Computed values

[DFT (r2SCAN)] B6Fe2Sc (Immm, No. 71): total spin moment per formula unit = 0.00 μB
[SCAN+rVV10] AlCoIrPt (P4mm, No. 99) (remark: another spin order may be lower): net magnetic moment = 2.51 μB/formula unit
[r²SCAN+rVV10] GeI5La4 (C2/m, No. 12): total magnetic moment = 0.00 μB/formula unit
[DFT (r2SCAN)] Ge2Sn3 (P-3, No. 147): magnetic moment = 0.00 μB per formula unit
[DFT (LDA)] CoAg (P4/nmm) (remark: another spin order may be lower): magnetic moment per formula unit = 1.54 μB
[DFT (r2SCAN)] As4CdIn4Se (Pmn2_1, No. 31): magnetic moment = 0.00 μB/formula unit
[DFT (r2SCAN)] Hf5Al6C9 (P-3m1): net magnetic moment = 0.00 μB per formula unit
[r²SCAN+rVV10] CuOPTh (P4/nmm, No. 129): magnetic moment = 0.00 μB/formula unit
[r²SCAN+rVV10] O14Sn9 (P2/c, No. 13): magnetic moment = 0.00 μB/formula unit
[DFT (r2SCAN)] BaTbCuSeS2 (Cmcm) (remark: 4f moments left out): total spin moment = 0.00 μB/formula unit
[DFT (r2SCAN)] Ga3Ir4Mn (Fd-3m, No. 227): net magnetisation = 4.58 μB per formula unit
[DFT (r2SCAN)] AcGaO3 (Pm-3m, No. 221): net magnetisation = 0.00 μB per formula unit
[DFT (r2SCAN)] K3Cu3W2S7 (P21): magnetic moment = 0.00 μB per formula unit
[r²SCAN+rVV10] AlAu2Sc (Fm-3m, No. 225): magnetic moment = 0.00 μB per formula unit
[DFT (r2SCAN)] Ac6IrO12 (R-3): magnetic moment = 0.00 μB/formula unit
[DFT (r2SCAN)] Ca2Rh (Fm-3m, No. 225): net magnetic moment = 0.00 μB/formula unit
[PBEsol+SOC] Fe2CoGe (P4/mmm): total magnetic moment = 5.33 μB/formula unit
[DFT (r2SCAN)] CuSbSe (Pmn21): M_tot per f.u. = 0.00 μB
[r²SCAN+rVV10] Li2O6TeTi (Pnn2, No. 34): total magnetic moment = 0.00 μB/formula unit
[DFT-PBE] RuNiAg2 (P4/mmm) (remark: another spin order may be lower): total magnetic moment = 1.80 μB/formula unit
[r²SCAN+rVV10] ISbSr2 (R-3m, No. 166): magnetic moment = 0.00 μB per formula unit
[r²SCAN+rVV10] YThPSe3 (P21/m): total spin moment per formula unit = 0.00 μB
[r²SCAN+U] BaCeCl5 (C2/c, No. 15) (remark: the magnetic order is undecided): total magnetic moment per formula unit = 1.00 μB
[DFT (r2SCAN)] Ru2TaV (Fm-3m, No. 225): net moment per formula unit = 0.00 μB